1. LiIrS2 [P-3m1]: LDA cell volume (Z = 1) 60.33 Å³
2. V2NbN3 [P-6m2]: PBE cell volume 56.80 Å³, number of atoms in the cell 6
3. Y2AlGaO4S2 [I4mm]: r2SCAN+rVV10 cell volume 297.5 Å³, number of formula units Z 2, volume per atom 14.88 Å³
4. LaNbO4 [I41/a]: PBEsol cell volume 332.2 Å³, number of formula units Z 4, volume per atom 13.84 Å³
5. TmZn3 [Pnma]: r2SCAN cell volume (16 atoms) 278.1 Å³
6. Ta4CoNiAl6 [P2/m]: PBEsol cell volume 173.5 Å³, number of formula units Z 1
7. LaY2Se3 [Immm]: PET-OMAD-S (machine-learned potential) cell volume 292.6 Å³, number of formula units Z 2
8. wurtzite MgTe [P63mc]: PBE+D3(BJ) cell volume 134.1 Å³, number of atoms in the cell 4, volume per atom 33.53 Å³
9. NiTi3Sb2(PO4)6 [R3]: r2SCAN+U cell volume (hexagonal axes) 1429 Å³, number of atoms in the cell 108
10. double perovskite Sr2AlTaO6 [Fm-3m]: r2SCAN cell volume 472.4 Å³, number of atoms in the cell 40
11. NbTaSi [Ima2]: r2SCAN cell volume 193.8 Å³, number of formula units Z 4
12. α-MoSi2: r2SCAN cell volume (Z = 2) 80.16 Å³
13. ordered Mg0.5Zn0.5O [R-3m]: PBE cell volume (hexagonal axes, 12 atoms) 118.7 Å³
14. AlInB4SbAs5 [Cm]: r2SCAN cell volume 430.2 Å³, number of formula units Z 2
15. LuGa4N5 [I4/m]: r2SCAN cell volume (Z = 2) 206.6 Å³, volume per atom 10.33 Å³
16. MnS [P63/mmc]: PET-OMat-S (machine-learned potential) (remark: not the ground state; doubtful: it relaxed to a cell whose proportions differ from the given one's by over 8%) cell volume (4 atoms) 60.38 Å³